Computed values

Ir5Sn7 [I4mm] / r²SCAN / unit cell volume 478.3 Å³ / number of atoms in the cell 24
Cu$_{2}$YLaO$_{4}$ [P-3m1] / SevenNet-0 (machine-learned potential) / volume of the unit cell (8 atoms) 136.5 Å³
ordered Ba$_{0.5}$Ca$_{0.5}$WO$_{4}$ [I-4] / PET-OMat-S (machine-learned potential) / unit cell volume (24 atoms) 376.2 Å³
double perovskite TaInBa$_{2}$O$_{6}$ / SCAN+rVV10 / unit-cell volume 567.1 Å³ / number of atoms in the cell 40
In$_{2}$S$_{3}$ [C2/m] / LDA / cell volume 443.9 Å³ / number of formula units Z 4
ZnPd2In [P4/mmm] / GAM / volume of the conventional unit cell 66.98 Å³ / number of formula units Z 1
Mg5Zn [R32] / r²SCAN / volume of the unit cell (hexagonal axes) 374.0 Å³ / number of atoms in the cell 18 / volume per atom 20.78 Å³
La$_{2}$I$_{2}$Br [R-3m] / r²SCAN+rVV10 / volume of the conventional unit cell (hexagonal axes) 535.9 Å³ / number of atoms in the cell 15
Lu3InO6 [P21/c] / HSE06 / unit-cell volume 259.2 Å³ / number of formula units Z 2
GeZr$_{3}$C$_{3}$Sn [Amm2] / PET-MAD-S 1.6 (machine-learned potential) / conventional cell volume (16 atoms) 304.2 Å³ / volume per atom 19.01 Å³
RhCaSi [P4/nmm] / r²SCAN / unit cell volume 117.2 Å³ / number of formula units Z 2 / volume per atom 19.53 Å³
PbGe [F-43m] / PBE / cell volume (Z = 4) 265.5 Å³
CaIrIn4 [Pmma] / PET-MAD-S 1.6 (machine-learned potential) / volume of the unit cell (Z = 2) 277.9 Å³
Al$_{9}$Ni$_{2}$Ba [P6/mmm] / PBEsol / unit cell volume (Z = 1) 212.0 Å³
Ni$_{4}$MnSc [F-43m] / MACE-MPA-0 (machine-learned potential) / unit cell volume 313.0 Å³ / number of formula units Z 4 / volume per atom 13.04 Å³
ZnAuPd [I4mm] / r²SCAN / volume of the conventional unit cell 91.19 Å³ / number of formula units Z 2
CuMg$_{7}$O$_{8}$ [P4/mmm] / MACE-MPA-0 (machine-learned potential) / cell volume (16 atoms) 154.5 Å³
Mg$_{2}$HgSe$_{2}$Te [P3m1] / PBEsol / cell volume V (Z = 1) 174.2 Å³
LiMnAs [P4/nmm] / PBE / unit-cell volume (6 atoms) 89.87 Å³ / volume per atom 14.98 Å³
Fe$_{2}$NiLi$_{2}$O$_{5}$ [C2/m] / r²SCAN+U / cell volume V 364.0 Å³ / number of formula units Z 4
rocksalt AgF [Fm-3m] / LDA / cell volume (Z = 4) 109.9 Å³
Fe3Ga2Ge4 [Cmcm] / r²SCAN (remark: doubtful) / volume of the unit cell 509.6 Å³ / number of atoms in the cell 36
MnRhNiZn [Pmmm] / LDA / conventional cell volume 48.15 Å³ / number of formula units Z 1
PtBr$_{4}$ [Fdd2] / r²SCAN+rVV10 / volume of the conventional unit cell (Z = 8) 1046 Å³ / volume per atom 26.14 Å³